{"formula": "yttrium palladium bismuthide", "sg": "P6_3mc", "xc": "DFT (r2SCAN)", "Y 4d PDOS per atom integrated over occupied states": 2.0, "occupied Y 4d band center relative to the Fermi level [eV]": -3.07, "Pd 4d PDOS per atom integrated over occupied states": 9.3, "occupied Pd 4d band center relative to the Fermi level [eV]": -3.76, "Bi 6s PDOS per atom integrated over occupied states": 1.6, "occupied Bi 6s band center relative to the Fermi level [eV]": -12.01}
{"formula": "SnRh2Sc", "sg": "I4/mmm", "xc": "DFT (r2SCAN)", "Sc 3d PDOS per atom integrated over occupied states": 1.8, "occupied Sc 3d band center relative to the Fermi level [eV]": -2.84, "Rh 4d PDOS per atom integrated over occupied states": 8.5, "occupied Rh 4d band center relative to the Fermi level [eV]": -2.86, "Sn 5s PDOS per atom integrated over occupied states": 1.3, "occupied Sn 5s band center relative to the Fermi level [eV]": -8.73}
{"formula": "Pd6Sr2SiB", "sg": "R-3m", "xc": "DFT (r2SCAN)", "Pd 4d PDOS per atom integrated over occupied states": 9.4, "occupied Pd 4d band center relative to the Fermi level [eV]": -3.21, "Si 3p PDOS per atom integrated over occupied states": 3.1, "occupied Si 3p band center relative to the Fermi level [eV]": -3.34, "B 2p PDOS per atom integrated over occupied states": 2.6, "occupied B 2p band center relative to the Fermi level [eV]": -4.03}
{"formula": "Sn4AuPd3Sr2", "sg": "P-4m2", "xc": "DFT (r2SCAN)", "Sn 5p PDOS per atom integrated over occupied states": 3.0, "occupied Sn 5p band center relative to the Fermi level [eV]": -2.79}